Simulation summary

formula	symmetry	case	functional	electronic specific heat coefficient [mJ/(mol K²)]
Zn₂Ni₆N(111) slab	Fm-3m, #225	4.2 Å slab	PBEsol+DMFT	44.415
RuW₂Ta	Fm-3m, #225	-	PBEsol+DMFT	8.664
GaCdTiMg	Pmmm, #47	-	PBEsol+DMFT	5.980
PdTeI₂	P2₁/m, #11	+1.5% shear deformation between [100] and [010]	PBEsol+DMFT	0.624